Calculated properties

| formula | symmetry | case | functional | remark | result |
|---|---|---|---|---|---|
| GaV2C | P63/mmc | - | r2SCAN+SOC | - | density of electronic states g(E) within roughly 0.4 eV on either side of the Fermi level 0.560 states/eV per atom |
| cubic zinc selenide | - | vacancy-vacancy pair (VSe–VZn) | hybrid DFT (HSE06) | the host may rearrange around v_Se–v_Zn(+2) | association energy (positive = bound) for Va_Se[2+] + Va_Zn[0] -> (Va_Se–Va_Zn)[2+] 0.98 eV |